{"compound": "NiSnSb", "space_group": "Pmn21", "method": "r2SCAN", "Fermi-level DOS including spin-orbit effects [per eV per atom]": 0.30}
{"compound": "SrPtCuZn", "space_group": "R3m", "system": "+0.8% [1-100] uniaxial strain", "method": "r2SCAN", "remark": "without LO-TO splitting", "highest phonon wavenumber at q = 0 (without LO–TO splitting) [1/cm]": 222}
{"compound": "NaCdInCl6", "space_group": "P-31c", "method": "r2SCAN+rVV10", "main component V_zz of the EFG tensor at In [×10²¹ V/m²]": 0.38, "indium electric field gradient (EFG) asymmetry parameter": 0.00, "absolute value of the nuclear quadrupole coupling constant of indium [MHz]": 7.12, "highest NQR transition frequency for In [MHz]": 1.19, "main component V_zz of the EFG tensor at Cl [×10²¹ V/m²]": -10.8, "chlorine electric field gradient (EFG) asymmetry parameter": 0.70}
{"compound": "stillwellite-type PrSiBO5", "space_group": "P31", "method": "r2SCAN shifted to the HSE06 gap", "refractive index n (λ → ∞)": 1.75, "clamped-ion dielectric permittivity ε(∞)": 3.08, "refractive index n (λ = 589 nm)": 1.77, "static electronic birefringence": 0.022, "refractive-index anisotropy at 589 nm": 0.024, "constringence": 67}